Calculated properties

Compound; Space group; Method; Remark; Result
ZrNbNi2Ge4; P4mm, #99; DFT-PBEsol; -; "conventional cell volume (Z = 1) 121.2 Å³; volume per atom 15.15 Å³"
MoCu3; Pmmm, #47; DFT-PBEsol; -; "conventional cell volume 49.75 Å³; number of atoms in the cell 4"
MnTiO3; Pnma, #62; PET-OMat-S (machine-learned potential); not the ground state; conventional cell volume (20 atoms) 212.7 Å³
NpCl5; I4/m, #87; r²SCAN+rVV10; -; "conventional cell volume 346.3 Å³; number of atoms in the cell 12; volume per atom 28.86 Å³"
Gd2Co2GeC; Immm; DFT (r2SCAN); -; "conventional cell volume 205.4 Å³; number of formula units Z 2"
half-Heusler MgAuSn; -; DFT (r2SCAN); -; "conventional cell volume (Z = 4) 266.7 Å³; volume per atom 22.23 Å³"
ordered WS1.5Te0.5; C2/m, #12; PET-OMAD-S+D3(BJ) (machine-learned potential); -; "conventional cell volume 434.5 Å³; number of atoms in the cell 24"
ordered HgS0.5Te0.5; P3m1, #156; DFT (LDA); -; "conventional cell volume 116.8 Å³; number of atoms in the cell 4"